Calculated properties

Ti2W7 [P-3m1] by PBEsol+DMFT → electronic heat capacity coefficient γ 17.775 mJ/(mol K²)
Ca2Ti2As2OCl2 [No. 139], +0.75% biaxial strain in the (001) plane by PBEsol+DMFT → electronic heat capacity coefficient γ 16.029 mJ/(mol K²)
VSe4 [P4/mcc], on the lattice of NbSe4 by PBEsol+DMFT → electronic heat capacity coefficient γ 6.210 mJ/(mol K²)
ScNiP [No. 62] by PBEsol+DMFT → electronic heat capacity coefficient γ 0.462 mJ/(mol K²)
V6GaIr [No. 200], 1 + 1 superlattice by PBEsol+DMFT → electronic heat capacity coefficient γ 24.016 mJ/(mol K²)
Hf2Pt2Co2ZnGa [No. 115], at 3 GPa by PBEsol+DMFT → electronic heat capacity coefficient γ 46.400 mJ/(mol K²)
V4Pd4Ag3Au [No. 5] by PBEsol+DMFT → electronic heat capacity coefficient γ 41.71 mJ/(mol K²)
TaNbGe [No. 62] by PBEsol+DMFT → electronic heat capacity coefficient γ 3.210 mJ/(mol K²)